NiPdSi in F-43m was studied in DFT (LDA), where its unit cell volume equals 164.5 Å³ and its number of formula units Z equals 4.